Crystal, Symmetry, System, experiment, Functional, Remark, Result
PdCuZn, I4mm, with the lattice vectors of PdAuZn, -, PBEsol+DMFT, -, maximum dynamically screened moment of a d shell in the paramagnetic state 0.010 Bohr magnetons; largest instantaneous d-shell moment m_inst 0.540 Bohr magnetons; m*/m_band 1.006
Cu2MgTe2, R-3m, (11-20) surface, -, r2SCAN+rVV10, -, surface IP 4.64 eV
Ni2GaSbO6, R3, at 600 K, -, r2SCAN+U, -, 50% thermal conductivity accumulation frequency 77 cm⁻¹; 90% thermal conductivity accumulation frequency 193 cm⁻¹
AgCu2VSe4, P-42m, -, -, HISS+SOC, -, frequency of the lowest Γ-point optical mode (negative values denote imaginary frequencies) 51.48 cm⁻¹
Ti4ZnInN2, P-6m2, -, -, r2SCAN, -, ΔHf -1.18 eV/atom
SrAgAl, Imm2, -, -, r2SCAN, -, V/N 25.1 A^3/atom
Ag7Cu, P4/mmm, +1% equibiaxial strain in (110), -, GFN1-xTB (tight binding), -, total energy per atom referenced to zero strain 1.111 meV atom⁻¹; mean in-plane stress (negative in compression) 0.787 GPa
Mn2PdO6, C2/m, -, -, r2SCAN+U+rVV10, -, elastic tensor component C46 60.0 GPa
MgIr2O6, P4_2/mnm, -, -, r2SCAN, -, maximum ρλ over the transport axes 97.3 ×10⁻¹⁶ Ω m²
CuScHfSe4, Imma, "Al on Hf's site, in the growth that favours it most", -, r2SCAN with HSE06 band edges, -, formation energy E_f of the defect with charge 0 for a Fermi level at the top of the valence band 0.87 eV; formation energy E_f of the defect with charge -1 for a Fermi level at the top of the valence band 0.88 eV
rock-salt KCl, -, -, "shear modulus = 9.47 GPa (300 K, isotropic average from single-crystal constants), Young's modulus = 24.25 GPa (NaCl structure, polycrystal, 298 K, Voigt-Reuss-Hill average of single-crystal constants, from single-crystal elastic constants), Poisson's ratio = 0.278 (NaCl structure, polycrystal, 298 K, Voigt-Reuss-Hill average of single-crystal constants, from single-crystal elastic constants), C11 = 40.5 GPa (B1, single crystal, 298 K, adiabatic), C12 = 7.1 GPa (NaCl type, single crystal, 298 K)", r2SCANh, -, polycrystalline shear modulus G 10.5 GPa; polycrystalline Young's modulus E 26.6 GPa; isotropic Poisson ratio ν 0.269; second-order elastic constant C11 45.9 GPa; second-order elastic constant C12 5.8 GPa; second-order elastic constant C13 5.8 GPa
SrYPdSe3, Cmcm, -, -, HSE06, -, theoretical energy band gap 0.00 eV
MnVCo6Si4, C2/m, on the lattice of MnVCo6Ga4, -, r2SCAN, -, frequency of the lowest Γ-point optical mode (negative values denote imaginary frequencies) 138.0 cm⁻¹
LaSi3N5, P212121, -, -, r2SCAN, -, specific heat capacity at 300 K 0.467 J/g·K
Y5PdTe4, I4/m, -, -, r2SCAN+rVV10, -, average Y Bader charge 1.68 e; average Pd Bader charge -2.44 e; average Te Bader charge -1.49 e
ordered ZnSe0.8S0.2, R3m, "native Se interstitial (Se_i), defect formation energy minimized over growth conditions", -, r2SCAN with HSE06 band edges, -, formation energy E_f of the defect with charge +2 for a Fermi level at the top of the valence band 2.18 eV; formation energy E_f of the defect with charge +1 for a Fermi level at the top of the valence band 2.11 eV; formation energy E_f of the defect with charge -1 for a Fermi level at the top of the valence band 5.05 eV
K2(O2)Cl2, P-3m1, -, -, HSE06, -, theoretical energy band gap 3.67 eV
GeBi4STe6, P-3m1, -, -, LDA, doubtful: it includes the strain energy of another functional's geometry, ΔHf -0.21 eV/atom
YNi4Sn6, I-42m, -, -, r2SCAN, -, Y 4d PDOS at EF (states/eV/Y atom) 0.62; Ni 3d PDOS at EF (states/eV/Ni atom) 0.47; Sn 5s PDOS at EF (states/eV/Sn atom) 0.10; Sn 5p PDOS at EF (states/eV/Sn atom) 0.29
Y12Zn6Sn, Im-3, -, -, r2SCAN, -, ⟨V_Bader⟩(Y) 22.0 Å³; ⟨V_Bader⟩(Zn) 29.9 Å³; ⟨V_Bader⟩(Sn) 50.5 Å³
Be2C, Fm-3m, -, "formation enthalpy = -28 kcal/mol, or -0.405 eV/atom (298 K)", PBE, -, ΔHf -0.22 eV/atom
Rb2BO2(OH), Pnma, -, -, r2SCAN+SOC, -, spin splitting ΔEVB 0.00 meV; spin-splitting parameter α of the valence band 0.00 eV Å; conduction-band spin splitting 0.00 meV; conduction-band spin-splitting constant α 0.00 eV Å
CrWN2, Amm2, -, -, r2SCAN, -, number of 3d electrons per chromium atom in filled states 4.6; normalized first moment of the occupied Cr 3d projected density of states about EF -2.35 eV; number of 5d electrons per tungsten atom in filled states 4.0; normalized first moment of the occupied W 5d projected density of states about EF -4.67 eV; number of 2p electrons per nitrogen atom in filled states 4.2; normalized first moment of the occupied N 2p projected density of states about EF -5.52 eV
Co2Se3, R-3c, -, -, r2SCAN, -, λ_dip (reflectance) 740 nm; R at the reflectance dip 48 %
Y5Zr4, I4/mmm, -, -, r2SCAN, -, theoretical energy band gap 0.00 eV
CuScTe2, R3m, electrons, -, HSE06+SOC, -, highest power factor normalised by the relaxation time at 300 K 17 ×10¹⁰ W/(m K² s); highest power factor normalised by the relaxation time at 600 K 45 ×10¹⁰ W/(m K² s); highest power factor normalised by the relaxation time at 900 K 76 ×10¹⁰ W/(m K² s)
CoNiCu, P4/nmm, -, -, r2SCAN+SOC, -, spin contribution to the magnetization 0.87 T
Ca2MnIr3Ga4, P-4m2, -, -, r2SCAN, -, V/N 18.2 A^3/atom
Ag2InAlSe4, I-4, N on Se's site, -, DD-RSH-CAM, -, transition level ε(0/1-) measured from the VBM 0.57 eV; transition level ε(0/1-) measured down from the CBM 1.53 eV
Y3Rh6Si5, Pmmn, -, -, r2SCAN, -, maximum ρλ over the transport axes 35.9 ×10⁻¹⁶ Ω m²
WSe0.733Te1.267, P6_3/mmc, randomly mixed alloy, -, r2SCAN+rVV10, -, "alloy formation energy relative to the end members 17.4 meV atom⁻¹; enthalpic interaction parameter 0.112 eV per shared site; calculated density 9.29 g/cc; deviation from Vegard's law, (V − V_Vegard)/V_Vegard 1.1 %"
TiSnO3, P2_1/m, Sb-on-Sn substitution (SbSn), -, r2SCAN+rVV10 with HSE06 band edges, further charges may be stable, luminescence band width at 300 K for capture of a hole by the defect with charge 0 0.60 eV